At the PET-OMat-S+D3(BJ) (machine-learned potential) level, WMoS₄ (No. 187) shows a unit-cell volume of 105.3 Å³ and a number of formula units Z of 1.
At the r2SCAN level, Au2Si (Fm-3m) shows a volume of the unit cell of 214.4 Å³ and a number of formula units Z of 4.